r2SCAN run on olivine LiMnPO4 finished: calculated lowest direct bandgap = 3.71 eV
GFN1-xTB (tight binding) run on cubic BAs (space group #216), ε = +4.5% along [111], all other strain components zero finished: electron band mass = 0.37 m_e
r2SCAN run on tetragonal sodium cobalt sulfide (NaCoS2) (space group #140) finished: average volume per atom = 19 A^3/atom
HSE06@PBE run on Hf3Ge3N8 (space group R3) finished: calculated widest gap in the density of states around EF = 2.449 eV, calculated occupied-unoccupied gap = 2.449 eV
r2SCAN run on VWSi4 (space group Cmmm) finished: average volume per atom = 13 A^3/atom
r2SCAN+rVV10 run on rhombohedral intermetallic CsAu2Tl (space group #166) finished: net magnetic moment μ = 0.0 μB per atom
r2SCAN run on tetragonal Li2CuGeO4 (space group #129) finished: formation energy = -1.7 eV per atom
r2SCAN+rVV10 run on monoclinic thallium iron selenide (TlFeSe2) (space group #12) finished: volumetric mass density = 6.70 g/cm³, signed distance to the hull of all other phases (positive above) = -71 meV per atom, atomisation energy per atom = 3.63 eV per atom